formula & space group & functional & density of states at the Fermi level [per eV per atom] \\
\hline
Fe6IrGe & R-3m & r2SCAN & 0.63 \\
V₂MoCr & No. 123 & r2SCAN & 0.73 \\
Mg₁₄VSn & No. 38 & r2SCAN & 0.36 \\
MgAg₆Zn₁₂ & No. 166 & r2SCAN & 0.21 \\
WFe₃ & No. 123 & r2SCAN & 0.52 \\
Sn₄Sb₃Se & No. 65 & r2SCAN+rVV10 & 0.36 \\
In₂AsSe & No. 123 & r2SCAN & 0.22 \\
Sc₄Co₂CuGa & No. 166 & r2SCAN & 0.45 \\
Np2S3 & Pnma & r2SCAN & 0.037 \\
HoCo₂Si₂ & No. 139 & r2SCAN & 0.42 \\
ScFeNiGe2 & I-4m2 & r2SCAN & 0.48 \\
PrYbS₃ & No. 63 & r2SCAN & 0.15 \\
V5Mo4Mn & P4/mmm & r2SCAN & 0.62 \\
Mg₆IrPd₅ & No. 65 & r2SCAN & 0.30 \\
Sr₂NiZn₆ & No. 164 & r2SCAN & 0.44 \\
Ca₃Rh₄P₄ & No. 217 & r2SCAN & 0.60 \\
SrPdGaGe₂ & No. 119 & r2SCAN & 0.27 \\
Zr3BP & Cmcm & r2SCAN & 0.63 \\
Mg5Pd4Pt & P4/mmm & r2SCAN & 0.32 \\
NbVC & No. 156 & r2SCAN & 0.32 \\
KFeP & P4/nmm & r2SCAN+rVV10 & 0.56 \\
GdCCl & No. 12 & r2SCAN+rVV10 & 0.25 \\
RhPd₃B₂ & No. 6 & r2SCAN & 0.24 \\
Ba₂RhIr₃Sn₄ & No. 115 & r2SCAN & 0.65 \\